First-principles data

1. CuAlCOCl4 [P-1, No. 2]: r²SCAN+D3(BJ) cell volume (16 atoms) 366.7 Å³
2. calcium palladium titanium oxide Ca2PdTiO6 [P2_1/m, No. 11]: r²SCAN unit cell volume 225.0 Å³, number of atoms in the cell 20